- magnesium gallium telluride (MgGa2Te4) (R-3m): r²SCAN+D3(BJ) wavenumber of the lowest-lying optical phonon at the Brillouin zone centre (negative if imaginary) 28.74 1/cm
- GeSe2 (I41/amd): vdW-DF3-opt1 wavenumber of the lowest-lying optical phonon at the Brillouin zone centre (negative if imaginary) -48.16 1/cm
- GaIn5S3Se3 (P3m1), (0001) biaxial strain, ε = +0.75%: rVV10 wavenumber of the lowest-lying optical phonon at the Brillouin zone centre (negative if imaginary) 16.70 1/cm
- AuNa5O2Te (P4/mmm): PET-OMAD-S (machine-learned potential) wavenumber of the lowest-lying optical phonon at the Brillouin zone centre (negative if imaginary) 67.65 1/cm, average κL at 300 K 2.064 W/mK, in-plane (⊥ c) lattice thermal conductivity at 300 K 2.097 W/mK, lattice thermal conductivity in the c direction at 300 K 1.997 W/mK, orientation-averaged phonon thermal conductivity at 300 K for isotopically pure material 2.069 W/mK
- Sc-Zn-Al compound ScZn4Al (F-43m): GGA-PBEsol wavenumber of the lowest-lying optical phonon at the Brillouin zone centre (negative if imaginary) 72.22 1/cm
- Al2Ga2SbAs3 (Pmm2), +0.75% biaxial strain in the (001) plane: GFN1-xTB (tight binding) wavenumber of the lowest-lying optical phonon at the Brillouin zone centre (negative if imaginary) 16.11 1/cm
- Mg2ScZn6 (P6/mmm): SevenNet-l3i5 (machine-learned potential) wavenumber of the lowest-lying optical phonon at the Brillouin zone centre (negative if imaginary) 60.04 1/cm
- manganese beryllium zinc oxide (MnBeZn2O4) (I-42m), -0.8% strain applied along the [110] axis: GGA-PBEsol wavenumber of the lowest-lying optical phonon at the Brillouin zone centre (negative if imaginary) 132.0 1/cm
- calcium yttrium telluride (CaY2Te3) (P-3m1): SevenNet-l3i5 (machine-learned potential) wavenumber of the lowest-lying optical phonon at the Brillouin zone centre (negative if imaginary) 61.16 1/cm
- Ge5Nb2SiTa (C2): PET-MAD-S 1.6 (machine-learned potential) wavenumber of the lowest-lying optical phonon at the Brillouin zone centre (negative if imaginary) 118.9 1/cm
- chalcopyrite AgAlSe2 (I-42d), +2% uniaxial strain along [001], other dimensions held: HSE wavenumber of the lowest-lying optical phonon at the Brillouin zone centre (negative if imaginary) 36.14 1/cm
- RhSSb (P213): GGA-PBEsol wavenumber of the lowest-lying optical phonon at the Brillouin zone centre (negative if imaginary) 107.6 1/cm, average κL at 300 K 23.84 W/mK, orientation-averaged phonon thermal conductivity at 300 K for isotopically pure material 24.18 W/mK